Simulation summary

tetragonal Ba4 Bi1 O1 P1 in I4mm, tetragonal
functional: r²SCAN+rVV10
electron mass (in the ab plane): 0.21 m_e
electron mass (along c): 1.1 m_e

cubic Co3 H4 Mn1 in Pm-3m, cubic
functional: r²SCAN
mean Bader basin volume (Mn): 9.1 Å³
mean Bader basin volume (Co): 9.9 Å³
mean Bader basin volume (H): 3.2 Å³

rhombohedral Ga1 In8 Sn6 in R-3, rhombohedral
functional: r²SCAN
electrons per atom (filled shells, In 5s): 1.4
band centre from the Fermi level (filled shells, In 5s): -4.48 eV
electrons per atom (filled shells, In 5p): 1.6
band centre from the Fermi level (filled shells, In 5p): -3.63 eV
electrons per atom (filled shells, Ga 4s): 1.3
band centre from the Fermi level (filled shells, Ga 4s): -5.52 eV

orthorhombic Ca1 Cu1 La1 in Cmcm, orthorhombic
functional: GGA-PBEsol
remark: without LO-TO splitting
highest zone-center phonon frequency: 158 cm-1

rhombohedral Ag6 As1 S6 Sb1 in R3, rhombohedral
functional: r²SCAN shifted to the HSE06 gap
refractive index at long wavelengths: 2.72
electronic permittivity: 7.41
refractive index at 589 nm: 3.02
birefringence at long wavelengths: 0.153
birefringence at 589 nm: 0.216
onset of direct absorption at 1 per μm: 2.51 eV

triclinic Cu5 Ga4 in P-1, triclinic
functional: r²SCAN
states at the Fermi level per eV per atom of its element (Cu 3d): 0.10
states at the Fermi level per eV per atom of its element (Ga 4s): 0.11
states at the Fermi level per eV per atom of its element (Ga 4p): 0.28

Ti2InC in P63/mmc
functional: r²SCAN
volume: 15.1 Å³/atom

monoclinic Ag5 Au2 Zn12 in C2/m, monoclinic
functional: r²SCAN
mean Bader basin volume (Ag): 18.3 Å³
mean Bader basin volume (Au): 21.3 Å³
mean Bader basin volume (Zn): 13.7 Å³

monoclinic ordered ScZr0.5Ti0.5P2 in P2/m, monoclinic
functional: r²SCAN
absorption of a small sphere in water (400 to 700 nm): 14 μm²/μm³
absorption of a small sphere in water (700 to 1350 nm): 10 μm²/μm³

cubic Ni6 O8 Zr1 in Fm-3m, cubic
functional: r²SCAN
shear modulus: 59 GPa
Young's modulus: 160 GPa

orthorhombic Ba1 Ca2 N4 W1 in Pmn21, orthorhombic
functional: r²SCAN
nearest neighbours (W–N): 1.87 Å
nearest neighbours (Ca–N): 2.34 Å
nearest neighbours (Ba–N): 2.63 Å

rhombohedral Co1 Fe6 Mn1 in R-3m, rhombohedral
functional: r²SCAN
interband ε2 (3 eV): 16
interband ε2 (5 eV): 6.5

InAl2 in C2/m
functional: HSE
remark: doubtful: it relaxed to a cell whose proportions differ from the given one's by over 8%
formation energy: 0.14 eV/atom

cubic C1 In2 O1 Sc6 in Fm-3m, cubic
functional: r²SCAN
mean Bader basin volume (Sc): 12.1 Å³
mean Bader basin volume (In): 38.8 Å³
mean Bader basin volume (C): 17.3 Å³
mean Bader basin volume (O): 12.9 Å³

P3121 GaAsO4(01-12) on R-3c Al2O3(01-12)
functional: r²SCAN+rVV10
work of separation: 1.90 J/m²
shortest distance across: 1.84 Å

tetragonal Pd1 Pt2 Ti2 in P4/mbm, tetragonal
functional: r²SCAN
resistivity times mean free path along worst axis: 26.5 ×10⁻¹⁶ Ω m²

Sr5SeS4 in C2/m, La on Sr's site, site 2a at 0 0 0, in the growth that favours it most
functional: r²SCAN+rVV10 with HSE06 band edges
remark: further charges may be stable
formation energy with Fermi level at valence band top (charge +1): -2.55 eV
formation energy with Fermi level at valence band top (charge 0): 0.69 eV

CsTbCdSe3 in Cmcm, at 300 K
functional: r²SCAN+rVV10
cubic forces at classical thermal displacements percent of harmonic: 21
four phonon percent of heat carrying phonons scattering: 15
tunnelling percent of conductivity: 6

La3AuGeS7 in P63
functional: r²SCAN
hole mass (in the ab plane): 4.0 m_e
hole mass (along c): 0.43 m_e

orthorhombic Sn4 Sr1 in Imma, orthorhombic
functional: r²SCAN
plasma frequency: 5.51 eV
rms Fermi velocity: 8.80 ×10⁵ m/s
resistivity times mean free path: 15.1 ×10⁻¹⁶ Ω m²
lowest plasma frequency: 3.63 eV
highest plasma frequency: 6.27 eV
resistivity times mean free path along best axis: 12.1 ×10⁻¹⁶ Ω m²

amorphous Hf0.58Ti0.21Si0.11Y0.1Ox
functional: r²SCAN+rVV10
remark: a learned potential made the glass
harmonic heat capacity (100 K): 0.138 J/(g K)
harmonic heat capacity (150 K): 0.210 J/(g K)
harmonic heat capacity (200 K): 0.267 J/(g K)
harmonic heat capacity (250 K): 0.311 J/(g K)
harmonic heat capacity (300 K): 0.344 J/(g K)
harmonic heat capacity (400 K): 0.387 J/(g K)

β-Si3N4, Al–Si complex (Al_{Si}–Si_{N})
functional: HSE
binding energy (positive if they attract) (Al_Si(0) + Si_N(+2) → Al_Si–Si_N(+2)): 2.75 eV
binding energy (positive if they attract) (Al_Si(-1) + Si_N(+1) → Al_Si–Si_N(0)): -0.04 eV
binding energy (positive if they attract) (Al_Si(-1) + Si_N(-1) → Al_Si–Si_N(-2)): -1.01 eV

monoclinic ordered Zr0.5Ti0.5Si in P21/m, monoclinic
functional: r²SCAN
resistivity times mean free path along worst axis: 34.0 ×10⁻¹⁶ Ω m²

rhombohedral Fe2 La1 Si1 in R-3m, rhombohedral
functional: r²SCAN
colour CIELAB (L*): 80
colour CIELAB (a*): -2
colour CIELAB (b*): 4
colour CIELAB (C*): 4

Na3MnV2Se6 in C2/m
functional: r²SCAN
plasma frequency: 0.54 eV
rms Fermi velocity: 1.07 ×10⁵ m/s
resistivity times mean free path: 197 ×10⁻¹⁶ Ω m²
lowest plasma frequency: 0.43 eV
highest plasma frequency: 0.70 eV
resistivity times mean free path along best axis: 123 ×10⁻¹⁶ Ω m²

orthorhombic Al1 O1 Sn1 Ti6(012) in Pmn21, orthorhombic
functional: r²SCAN
surface energy: 1.93 J/m2

triclinic Ca1 Cl8 Li2 Pu1 in P-1, triclinic
functional: r²SCAN+U
electrons per atom (filled shells, Pu 6d): 2.2
electrons per atom (filled shells, Pu 5f): 4.8
band centre from the valence band top (filled shells, Pu 5f): -1.56 eV
electrons per atom (filled shells, Cl 3p): 5.5
band centre from the valence band top (filled shells, Cl 3p): -1.25 eV

C54 TiGe2 in Fddd, orthorhombic, -1.5% axial strain along [001] at fixed cross-section
functional: r²SCAN
remark: without LO-TO splitting
highest zone-center phonon frequency: 334 cm-1

monoclinic B1 I1 N2 Sr2 in P21/m, monoclinic
functional: HSE
computed band gap: 3.65 eV

YZrAl2 in Pmmm
functional: r²SCAN
remark: metallic, and in good metals electrons carry most of the heat
bulk over shear modulus: 1.68
longitudinal sound speed: 5.61 km/s
transverse sound speed: 3.23 km/s
mean sound speed: 3.59 km/s
Debye temperature: 386 K
minimum lattice thermal conductivity: 0.88 W/(m K)

orthorhombic Ca1 La2 Te3 in Immm, orthorhombic
functional: r²SCAN+rVV10
states at Fermi level with spin-orbit coupling: 0.50 per eV per atom

orthorhombic Co3 Ge8 Y4 in Pmm2, orthorhombic
functional: r²SCAN
nearest neighbours (Co–Ge): 2.24 Å
nearest neighbours (Ge–Ge): 2.53 Å
nearest neighbours (Y–Ge): 2.99 Å